compound & symmetry & method & result \\
\hline
FrF$_{5}$ & C2/c, #15 & r2SCAN shifted to the HSE06 gap & RI (long-wavelength limit) 1.95; high-frequency relative permittivity 3.81; real part of the complex refractive index at 589 nm 2.41; optical birefringence (λ → ∞) 1.138; birefringence (λ = 589 nm) 2.037; photon energy hν at the 1 per micron onset of direct absorption 2.46 eV \\
Bi$_{4}$GeS$_{7}$ & Cm, #8 & r2SCAN shifted to the HSE06 gap+SOC & RI (long-wavelength limit) 4.04; high-frequency relative permittivity 16.3; real part of the complex refractive index at 589 nm 4.34; optical birefringence (λ → ∞) 0.695; birefringence (λ = 589 nm) 0.366; photon energy hν at the 1 per micron onset of direct absorption 0.94 eV \\
LiLa$_{2}$CuO$_{2}$S$_{2}$ & P$\bar{4}$m2, #115 & r2SCAN shifted to the HSE06 gap & RI (long-wavelength limit) 2.31; high-frequency relative permittivity 5.35; real part of the complex refractive index at 589 nm 2.41; optical birefringence (λ → ∞) 0.073; birefringence (λ = 589 nm) 0.094; Abbe number 17 \\
Rb$_{2}$YbI$_{4}$ & I4/mmm, #139 & r2SCAN+rVV10 shifted to the HSE06 gap & RI (long-wavelength limit) 1.73; high-frequency relative permittivity 3.01; real part of the complex refractive index at 589 nm 1.78; optical birefringence (λ → ∞) 0.021; birefringence (λ = 589 nm) 0.034; Abbe number 20 \\
Cu$_{3}$ScS$_{3}$ & R$\bar{3}$, #148 & r2SCAN shifted to the HSE06 gap & RI (long-wavelength limit) 3.00; high-frequency relative permittivity 9.02; real part of the complex refractive index at 589 nm 3.55; optical birefringence (λ → ∞) 0.186; birefringence (λ = 589 nm) 0.414; photon energy hν at the 1 per micron onset of direct absorption 2.29 eV \\
KBa$_{2}$LaS$_{4}$ & P2/m, #10 & r2SCAN+rVV10 shifted to the HSE06 gap & RI (long-wavelength limit) 2.16; high-frequency relative permittivity 4.68; real part of the complex refractive index at 589 nm 2.29; optical birefringence (λ → ∞) 0.080; birefringence (λ = 589 nm) 0.107; photon energy hν at the 1 per micron onset of direct absorption 3.06 eV \\
LiMgGaF6 & P42nm & r2SCAN shifted to the HSE06 gap & RI (long-wavelength limit) 1.41; high-frequency relative permittivity 2.00; real part of the complex refractive index at 589 nm 1.42; optical birefringence (λ → ∞) 0.018; birefringence (λ = 589 nm) 0.019; Abbe number 120 \\
Zn$_{2}$Si$_{2}$As$_{3}$P & C2, #5 & r2SCAN shifted to the HSE06 gap & RI (long-wavelength limit) 3.17; high-frequency relative permittivity 10.0; real part of the complex refractive index at 589 nm 3.60; optical birefringence (λ → ∞) 0.020; birefringence (λ = 589 nm) 0.062; photon energy hν at the 1 per micron onset of direct absorption 2.53 eV \\
La$_{3}$BiO$_{6}$ & R$\bar{3}$, #148 & r2SCAN shifted to the HSE06 gap & RI (long-wavelength limit) 2.09; high-frequency relative permittivity 4.36; real part of the complex refractive index at 589 nm 2.15; optical birefringence (λ → ∞) 0.024; birefringence (λ = 589 nm) 0.029; Abbe number 25 \\
RbIrTeO$_{6}$ & P312, #149 & r2SCAN shifted to the HSE06 gap & RI (long-wavelength limit) 2.14; high-frequency relative permittivity 4.59; real part of the complex refractive index at 589 nm 1.56; optical birefringence (λ → ∞) 0.384; birefringence (λ = 589 nm) 0.471; photon energy hν at the 1 per micron onset of direct absorption 1.81 eV \\
Cs$_{2}$KPaSe$_{4}$ & P2/m, #10 & r2SCAN+rVV10 shifted to the HSE06 gap & RI (long-wavelength limit) 2.18; high-frequency relative permittivity 4.77; real part of the complex refractive index at 589 nm 2.36; optical birefringence (λ → ∞) 0.208; birefringence (λ = 589 nm) 0.284; photon energy hν at the 1 per micron onset of direct absorption 2.55 eV \\
K2RhF8 & C2/m & r2SCAN shifted to the HSE06 gap & RI (long-wavelength limit) 1.59; high-frequency relative permittivity 2.54; real part of the complex refractive index at 589 nm 1.66; optical birefringence (λ → ∞) 0.133; birefringence (λ = 589 nm) 0.156; photon energy hν at the 1 per micron onset of direct absorption 2.42 eV \\
PdBr$_{3}$ & C2/c, #15 & r2SCAN+rVV10 shifted to the HSE06 gap & RI (long-wavelength limit) 3.75; high-frequency relative permittivity 14.0; real part of the complex refractive index at 589 nm 3.24; optical birefringence (λ → ∞) 1.045; birefringence (λ = 589 nm) 0.850; photon energy hν at the 1 per micron onset of direct absorption 1.34 eV \\
K$_{5}$Ti$_{3}$F$_{14}$ & P4/mnc, #128 & r2SCAN+U shifted to the HSE06 gap & RI (long-wavelength limit) 1.46; high-frequency relative permittivity 2.14; real part of the complex refractive index at 589 nm 1.48; optical birefringence (λ → ∞) 0.002; birefringence (λ = 589 nm) 0.016; Abbe number 22 \\
Tl$_{2}$SrCr$_{2}$O$_{8}$ & R$\bar{3}$m, #166 & r2SCAN shifted to the HSE06 gap & RI (long-wavelength limit) 2.21; high-frequency relative permittivity 4.88; real part of the complex refractive index at 589 nm 2.32; optical birefringence (λ → ∞) 0.001; birefringence (λ = 589 nm) 0.012; Abbe number 14 \\
LaHfO$_{2}$N & I2$_{1}$2$_{1}$2$_{1}$, #24 & r2SCAN shifted to the HSE06 gap & RI (long-wavelength limit) 2.32; high-frequency relative permittivity 5.39; real part of the complex refractive index at 589 nm 2.40; optical birefringence (λ → ∞) 0.127; birefringence (λ = 589 nm) 0.151; Abbe number 24 \\
BiGaAl$_{2}$O$_{6}$ & C2/c, #15 & r2SCAN shifted to the HSE06 gap+SOC & RI (long-wavelength limit) 1.98; high-frequency relative permittivity 3.91; real part of the complex refractive index at 589 nm 2.05; optical birefringence (λ → ∞) 0.110; birefringence (λ = 589 nm) 0.106; Abbe number 19 \\
GdCrBr$_{6}$ & C2, #5 & r2SCAN+U+rVV10 shifted to the HSE06 gap & RI (long-wavelength limit) 2.00; high-frequency relative permittivity 4.01; real part of the complex refractive index at 589 nm 2.09; optical birefringence (λ → ∞) 0.046; birefringence (λ = 589 nm) 0.055; Abbe number 15 \\
K$_{2}$Tl$_{2}$S$_{3}$ & C2/m, #12 & r2SCAN+rVV10 shifted to the HSE06 gap & RI (long-wavelength limit) 3.09; high-frequency relative permittivity 9.53; optical birefringence (λ → ∞) 2.214; birefringence (λ = 589 nm) 0.415; photon energy hν at the 1 per micron onset of direct absorption 1.23 eV; calculated onset–gap separation (E$_{onset}$ − E$_{gap}$) 0.21 eV \\
Ca$_{2}$LaSbO$_{6}$ & P2$_{1}$/c, #14 & r2SCAN shifted to the HSE06 gap & RI (long-wavelength limit) 1.89; high-frequency relative permittivity 3.56; real part of the complex refractive index at 589 nm 1.92; optical birefringence (λ → ∞) 0.036; birefringence (λ = 589 nm) 0.038; Abbe number 45 \\
KYMo$_{2}$O$_{8}$ & P$\bar{3}$m1, #164 & r2SCAN shifted to the HSE06 gap & RI (long-wavelength limit) 1.80; high-frequency relative permittivity 3.23; real part of the complex refractive index at 589 nm 1.84; optical birefringence (λ → ∞) 0.047; birefringence (λ = 589 nm) 0.049; Abbe number 30 \\
C$_{12}$H$_{14}$O$_{4}$S$_{3}$ & P$\bar{1}$, #2 & r2SCAN+rVV10 shifted to the HSE06 gap & RI (long-wavelength limit) 1.82; high-frequency relative permittivity 3.30; real part of the complex refractive index at 589 nm 1.88; optical birefringence (λ → ∞) 0.351; birefringence (λ = 589 nm) 0.431; Abbe number 15 \\
I-Cu$_{2}$WSe$_{4}$ & - & r2SCAN+rVV10 shifted to the HSE06 gap & RI (long-wavelength limit) 2.85; high-frequency relative permittivity 8.10; real part of the complex refractive index at 589 nm 3.39; optical birefringence (λ → ∞) 0.198; birefringence (λ = 589 nm) 0.326; photon energy hν at the 1 per micron onset of direct absorption 2.20 eV \\
BaMgSnAs$_{2}$ & Cmc2$_{1}$, #36 & r2SCAN+rVV10 shifted to the HSE06 gap & RI (long-wavelength limit) 3.10; high-frequency relative permittivity 9.61; real part of the complex refractive index at 589 nm 3.71; optical birefringence (λ → ∞) 0.134; birefringence (λ = 589 nm) 0.389; photon energy hν at the 1 per micron onset of direct absorption 1.57 eV \\
RbMgVI$_{6}$ & C2, #5 & r2SCAN+U+rVV10 shifted to the HSE06 gap & RI (long-wavelength limit) 2.01; high-frequency relative permittivity 4.03; real part of the complex refractive index at 589 nm 2.18; optical birefringence (λ → ∞) 0.078; birefringence (λ = 589 nm) 0.329; photon energy hν at the 1 per micron onset of direct absorption 1.99 eV \\
SrGa$_{4}$O$_{7}$ & Pmn2$_{1}$, #31 & r2SCAN shifted to the HSE06 gap & RI (long-wavelength limit) 1.73; high-frequency relative permittivity 3.01; real part of the complex refractive index at 589 nm 1.76; optical birefringence (λ → ∞) 0.022; birefringence (λ = 589 nm) 0.022; Abbe number 39 \\
Mn3WO6 & R-3 & r2SCAN+U shifted to the HSE06 gap & RI (long-wavelength limit) 2.21; high-frequency relative permittivity 4.90; real part of the complex refractive index at 589 nm 2.36; optical birefringence (λ → ∞) 0.013; birefringence (λ = 589 nm) 0.019; Abbe number 8.6 \\
AgMg$_{2}$InSe$_{4}$ & Cm, #8 & r2SCAN+rVV10 shifted to the HSE06 gap & RI (long-wavelength limit) 2.39; high-frequency relative permittivity 5.72; real part of the complex refractive index at 589 nm 2.49; optical birefringence (λ → ∞) 0.063; birefringence (λ = 589 nm) 0.287; photon energy hν at the 1 per micron onset of direct absorption 1.30 eV \\
C$_{22}$H$_{22}$Cl$_{2}$S$_{2}$ & P$\bar{1}$, #2 & r2SCAN+rVV10 shifted to the HSE06 gap & RI (long-wavelength limit) 1.91; high-frequency relative permittivity 3.67; real part of the complex refractive index at 589 nm 2.01; optical birefringence (λ → ∞) 0.538; birefringence (λ = 589 nm) 0.695; Abbe number 10 \\
Na$_{2}$AgPmBr$_{6}$ & R3, #146 & r2SCAN+rVV10 shifted to the HSE06 gap & RI (long-wavelength limit) 1.85; high-frequency relative permittivity 3.41; real part of the complex refractive index at 589 nm 1.89; optical birefringence (λ → ∞) 0.000; birefringence (λ = 589 nm) 0.001; Abbe number 27 \\
Li$_{7}$TaO$_{6}$ & R3, #146 & r2SCAN shifted to the HSE06 gap & RI (long-wavelength limit) 1.79; high-frequency relative permittivity 3.20; real part of the complex refractive index at 589 nm 1.82; optical birefringence (λ → ∞) 0.032; birefringence (λ = 589 nm) 0.036; Abbe number 40 \\
Sr3CoRuO6 & C2/c & r2SCAN+U shifted to the HSE06 gap & RI (long-wavelength limit) 2.10; high-frequency relative permittivity 4.41; real part of the complex refractive index at 589 nm 2.24; optical birefringence (λ → ∞) 0.141; birefringence (λ = 589 nm) 0.245; photon energy hν at the 1 per micron onset of direct absorption 2.26 eV \\